Calculated properties

Crystal; Space group; Case; observed; Theory; Result
D022 niobium trialuminide (NbAl3); -; -; -; DFT-PBEsol; "lowest zone-center optical phonon frequency (negative if imaginary) 174.2 cm-1; average linear thermal expansion coefficient at 300 K 8.714 ppm/°C; linear thermal expansion coefficient perpendicular to the c axis at 300 K 7.725 ppm/°C; linear expansion coefficient α∥c at 300 K 10.69 ppm/°C; Grüneisen γ(300 K) 1.508; Cp(300 K) 88.48 J/(mol K)"
tetragonal NaZnP; P4/nmm, tetragonal; -; -; PET-OMAD-S (machine-learned potential); "lowest zone-center optical phonon frequency (negative if imaginary) 113.1 cm-1; average linear thermal expansion coefficient at 300 K 26.37 ppm/°C; linear thermal expansion coefficient perpendicular to the c axis at 300 K 25.26 ppm/°C; linear expansion coefficient α∥c at 300 K 28.61 ppm/°C; Grüneisen γ(300 K) 1.700; Cp(300 K) 72.93 J/(mol K)"
cubic TaMo3; Fm-3m, cubic; -; -; PET-OMAD-S (machine-learned potential); "average linear thermal expansion coefficient at 300 K 5.232 ppm/°C; Grüneisen γ(300 K) 1.547; Cp(300 K) 94.00 J/(mol K); entropy S at T = 298.15 K 120.24 J/(mol K)"
L10 PtZn; P4/mmm; at 7.5 GPa; -; DFT-PBEsol; "lowest zone-center optical phonon frequency (negative if imaginary) 176.2 cm-1; average linear thermal expansion coefficient at 300 K 8.893 ppm/°C; Grüneisen γ(300 K) 2.199; Cp(300 K) 48.60 J/(mol K); entropy S at T = 298.15 K 71.14 J/(mol K)"
tetragonal Ni2Si (dinickel silicide); I4/mmm, tetragonal; -; Ni2Si (Pnma): linear thermal expansion coefficient = 16.5 10⁻⁶/K (298 K), heat capacity = 16.8 cal/(mol K) (293 K); DFT-PBEsol; "lowest zone-center optical phonon frequency (negative if imaginary) 217.8 cm-1; average linear thermal expansion coefficient at 300 K 8.347 ppm/°C; Grüneisen γ(300 K) 1.532; Cp(300 K) 66.87 J/(mol K); entropy S at T = 298.15 K 74.34 J/(mol K)"
trigonal PdCuSn2; P-3m1, trigonal; -; -; PBEsol, harmonic, at constant volume; vibrational heat capacity at 298 K from PBEsol harmonic phonon calculations 96.4 J/(mol K)
hexagonal Er2CBi; P6_3/mmc, hexagonal; -; -; PBEsol, quasi-harmonic to first order, at constant pressure, with the electrons' part, if any; isobaric heat capacity Cp at 300 K (PBEsol) 93.6 J/(mol K)
hexagonal Li3Tl7; P6_3mc, hexagonal; -; -; PBEsol, quasi-harmonic to first order, at constant pressure, with the electrons' part, if any; isobaric heat capacity Cp at 300 K (PBEsol) 256 J/(mol K)